Compound  Space group  Functional  Result
α-CsReO4  I41/amd  PBEsol  conventional cell volume 507.9 Å³; number of atoms in the cell 24
IrPt  No. 51  MACE-MPA-0 (machine-learned potential)  conventional cell volume (4 atoms) 60.32 Å³
BaSrAg2Ga6  Amm2  PBEsol  conventional cell volume 430.4 Å³; number of atoms in the cell 20; volume per atom 21.52 Å³
Na₂MgS₂  No. 115  LAK  conventional cell volume (5 atoms) 120.6 Å³